{"formula": "Nb₅GaSb₂", "sg": "I4/mcm, #140", "xc": "DFT-r2SCAN", "shear modulus G [GPa]": 93.7, "Young's modulus (Y) [GPa]": 238, "lateral contraction ratio ν": 0.27, "mass density [g cm⁻³]": 8.84, "hydrostatic bulk modulus [GPa]": 174, "universal anisotropy factor A_U": 0.06}